* Pb5P3O12Br [P63/m]: r²SCAN conduction-band effective mass parallel to the ab plane 0.67 mₑ, electron m* (∥ c) 0.56 mₑ
* AlInP2 (100) (P-4m2) [zincblende (110)] deposited on InP (110) (F-43m): r2SCAN+rVV10 with HSE06 band edges VBO (AlInP2 − InP) -0.310 eV, CBO (AlInP2 − InP) 0.495 eV
* RhLuO3 [Pnma]: r²SCAN mean Lu Bader volume 11.3 Å3, mean Rh Bader volume 11.5 Å3, mean O Bader volume 10.8 Å3
* Sn2InY [P4/mmm]: r²SCAN avg. Bader charge (Y) 1.54 e, avg. Bader charge (In) -0.29 e, avg. Bader charge (Sn) -0.63 e
* IrNd2K2O7 [R-3c]: r²SCAN main component Vzz of the EFG tensor at K -3.59 ×10²¹ V/m², K-site field-gradient asymmetry parameter 0.00, magnitude of e²qQ/h at the K site 5.23 MHz, highest-frequency K NQR line 2.62 MHz
* Co13V3 [Amm2], Vac_Co (q = 0) (site 7 of 7), 32-atom cell: GGA-PBEsol (remark: doubtful) avg. 1NN radial relaxation around the defect (+ outward, − inward) -0.038 Å, maximum host-atom displacement 0.181 Å
* amorphous Nb62Ti23Zr15 oxide: r2SCAN+rVV10 (remark: a learned potential made the glass) mass per unit volume 4.460 g/cm^3, modulus of elasticity 86.108 GPa, average cation coordination 5.740, mean bond length 1.987 Å, formation energy -3.046 eV per atom
* AgCaSrTe3 [Cmcm]: r2SCAN+rVV10 real part of the relative permittivity at 633 nm 3.1, ε″(633 nm) 0.81
* V2Pt2Se7Te [P3m1], spins alternating (10-10) planes: r2SCAN+D3(BJ) crystal density 7.437 g/cm^3, average nearest-neighbor distance 2.518 Å
* CaTe3O8 [C2/c]: r²SCAN modulus of elasticity in shear 46 GPa, modulus of elasticity 112 GPa
* Mg3P2 [Ia-3], C on P's site, site 8a at 0 0 0: HSE (remark: further charges may be stable) acceptor ionization energy (0/-) 0.39 eV, E_CBM - E(0/-) 1.85 eV
* ZnRu4Ta3 [P4/mmm]: r²SCAN unscreened free-carrier plasma energy ħω_p 3.43 eV, minimum Drude plasma frequency over polarization directions 3.33 eV, ħω of the lowest plasmon 16.47 eV, solar absorptance of an opaque sample 45 %, luminous transmittance of a 10 nm thick film 15 %, bandwidth of hyperbolic dispersion 0.00 eV
* Cu3TaSe4 (110) (P-43m) grown on Si (110) (Fd-3m), lattice match 2: r2SCAN+rVV10 work of separation (WoS) 1.08 J/m^2, d_min (film–substrate) 2.28 Å, interface dipole -1.01 eV
* LaAg3P2S8 [C2/c], interstitial H: HSE E(+/-) - E_VBM 1.84 eV, E_CBM - E(+/-) 1.20 eV
* SrCuTe2Se4 [I-42m]: r2SCAN+rVV10 magnitude of e²qQ/h at the Cu site 5.33 MHz, highest-frequency Cu NQR line 2.66 MHz, main component Vzz of the EFG tensor at Te -62.6 ×10²¹ V/m², Te-site field-gradient asymmetry parameter 0.00, main component Vzz of the EFG tensor at Se 35.8 ×10²¹ V/m², Se-site field-gradient asymmetry parameter 0.40
* MgS [F-43m]: PBEsol+SOC computed energy band gap 3.3 eV
* Ca2SeF2 [P-3m1]: r²SCAN me* 0.59 mₑ
* Ca3Ni2O6 [R-3c]: r2SCAN+U+rVV10 (remark: the magnetic order is undecided) magnetic moment per atom 0.2 μ_B/atom
* Sn3In5AuAg3 [Cm]: GGA-PBEsol ΔEf -0.1 eV per atom
* PdNb2Se4S2 [C2/m]: r2SCAN+rVV10 distance between the nearest palladium and sulfur atoms 2.33 Å, distance between the nearest palladium and selenium atoms 2.46 Å, distance between the nearest niobium and sulfur atoms 2.48 Å, distance between the nearest niobium and selenium atoms 2.62 Å
* AuYSi [P63/mmc]: r²SCAN avg. Bader charge (Y) 1.82 e, avg. Bader charge (Au) -1.62 e, avg. Bader charge (Si) -0.20 e
* CuBO2 [I-42d]: r²SCAN dimensionless Fröhlich coupling strength for electrons 1.35, polaron binding energy E_pol (electron) 113 meV, polaron mass for electrons 0.68 mₑ, Fröhlich electron-phonon coupling parameter for holes 5.38, mean LO phonon frequency ωLO 82 meV
* Sc4SiCBi [Cmcm]: r²SCAN imaginary part of the dielectric constant due to interband transitions at 3 eV 13, imaginary part of the dielectric constant due to interband transitions at 5 eV 8.5
* TiSc5N6 [C2/m]: r²SCAN main component Vzz of the EFG tensor at Ti 0.17 ×10²¹ V/m², Ti-site field-gradient asymmetry parameter 0.53, magnitude of e²qQ/h at the Ti site 0.992 MHz, highest-frequency Ti NQR line 0.206 MHz
* Sr4Ti4O11 [Amm2]: r²SCAN μ_0M_s 0.090 T, spin polarization ratio at the Fermi level 58 %
* AgSr2Si3 [Fmmm]: r²SCAN resistivity–mean free path product along the worst axis 161 ×10⁻¹⁶ Ω m²
* Al7Ti [P2/m]: EAM (force field) incompressibility 64 GPa
* Al3Au4Y [P4/mmm]: r²SCAN real part of the relative permittivity at 633 nm -13, ε″(633 nm) 16
* AlWO4 (20-1) (C2/m) deposited on CdS (110) (F-43m): r2SCAN+rVV10 with HSE06 band edges VBO (AlWO4 − CdS) -1.23 eV, CBO (AlWO4 − CdS) -1.01 eV
* Zn3IrLa [Cmcm]: r²SCAN avg. Bader charge (La) 1.55 e, avg. Bader charge (Ir) -1.45 e, avg. Bader charge (Zn) -0.03 e
* NiMn4Ta5 [P4/mmm], +3% biaxial strain in the (001) plane: GAM (remark: doubtful) electronic DOS in a window of about ±0.2 eV centered on the Fermi energy 0.654 states/eV per atom
* Cs2NiPo2 [Immm], (010) surface, 8.4 Å film: r2SCAN+rVV10 surface ionisation energy 3.4 eV